MEAM (force field) predicts that Cr (elemental chromium) [#229] has a volume of the conventional unit cell of 23.91 Å³ and a number of atoms in the cell of 2.
MS2 gives GeSi3 [#115] a unit cell volume of 82.87 Å³ and a number of atoms in the cell of 4.
DFT (r2SCAN) gives Al2MgN4Si [#121] a unit cell volume (Z = 2) of 167.8 Å³.
hybrid DFT (HSE06) predicts that PtS6Se2Zr3 [#166] has a volume of the unit cell (hexagonal axes) of 839.5 Å³ and a number of formula units Z of 3.
PET-MAD-S 1.6 (machine-learned potential) gives CdHg3Te4 [#115] a volume of the conventional unit cell (8 atoms) of 283.6 Å³.
SOGGA predicts that SeZr [#129] has a volume of the unit cell of 77.44 Å³ and a number of atoms in the cell of 4.
SevenNet-l3i5 (machine-learned potential) predicts that NbN [P63mc] has a conventional cell volume of 53.76 Å³ and a number of atoms in the cell of 4.
DFT (r2SCAN) gives baddeleyite-type niobium(V) oxynitride a unit cell volume of 128.6 Å³ and a number of atoms in the cell of 12.
DFT (r2SCAN) gives BiK2O6Pa [#195] a cell volume of 1088 Å³, a number of atoms in the cell of 60 and a volume per atom of 18.13 Å³.
DFT (PBEsol) predicts that Ta3WB3 [R3m] has a cell volume V (hexagonal axes) of 266.7 Å³ and a number of atoms in the cell of 21.
PET-OMat-S (machine-learned potential) predicts that Ge4NbTi [#38] has a cell volume V of 199.6 Å³, a number of formula units Z of 2 and a volume per atom of 16.63 Å³.
RPBE predicts that GeGaSbS4 [I-4m2] has a unit cell volume of 323.8 Å³ and a number of formula units Z of 2.
hybrid DFT (HSE06) gives BaIn3Zn [#119] a cell volume V of 282.0 Å³ and a number of formula units Z of 2.
PET-OMAD-S (machine-learned potential) predicts that AsBiS [#62] has a cell volume V (12 atoms) of 282.9 Å³.
DFT (r2SCAN) predicts that Zr3Pd5 [P4/mmm] has a unit cell volume (Z = 1) of 140.7 Å³ and a volume per atom of 17.59 Å³.
r2SCAN+rVV10 predicts that BiLa2Te3 [#115] has a unit cell volume (Z = 1) of 193.3 Å³.
hybrid DFT (HSE06) predicts that AlGaO6Y2 [#14] has a unit-cell volume of 211.0 Å³ and a number of atoms in the cell of 20.
PET-OMat-S+D3(BJ) (machine-learned potential) gives Ga8S3Se5 [#156] a unit cell volume (16 atoms) of 374.3 Å³.
MACE-MPA-0+D3(BJ) (machine-learned potential) predicts that NpSeO5 [P21/m] has a conventional cell volume (Z = 2) of 213.6 Å³.
r2SCAN+rVV10 predicts that Ag2Ba2Br [#166] has a conventional cell volume (hexagonal axes) of 505.1 Å³, a number of atoms in the cell of 15 and a volume per atom of 33.67 Å³.
DFT (r2SCAN) predicts that CuO4Rb2V [#62] has a unit cell volume (32 atoms) of 623.4 Å³ and a volume per atom of 19.48 Å³.
hybrid DFT (HSE06) predicts that Au2BeGeO4 [#82] has a volume of the unit cell (Z = 2) of 192.5 Å³.
r2SCAN+U gives F18Na5Ni3 [#5] a unit cell volume of 679.1 Å³, a number of formula units Z of 2 and a volume per atom of 13.06 Å³.
DFT (r2SCAN) gives Li4Zn2GeSi [P-6m2] a cell volume (8 atoms) of 127.1 Å³ and a volume per atom of 15.89 Å³.
vdW-DF-C09 gives BN2Sb [#160] a volume of the unit cell (hexagonal axes, 12 atoms) of 131.0 Å³ and a volume per atom of 10.91 Å³.
DFT-LDA gives STe4Zn5 [#160] a volume of the conventional unit cell (hexagonal axes) of 767.0 Å³, a number of formula units Z of 3 and a volume per atom of 25.57 Å³.
DFT (PBEsol) gives CoNiPt2 [#156] a conventional cell volume (Z = 1) of 52.36 Å³.
hybrid DFT (HSE06) gives Ca3InN3 [#176] a conventional cell volume of 240.5 Å³ and a number of atoms in the cell of 14.
MACE-MPA-0 (machine-learned potential) gives Hf2Ti3CN4 [R3m] a unit cell volume (hexagonal axes) of 317.7 Å³ and a number of atoms in the cell of 30.
DFT (PBE) predicts that cuprite dicopper oxide has a volume of the unit cell (Z = 2) of 80.63 Å³.
DFT (PBEsol) gives Co3N4 [#227] a cell volume (56 atoms) of 475.8 Å³.
r2SCAN+rVV10 gives HfPtTi2 [#40] a conventional cell volume (16 atoms) of 270.7 Å³.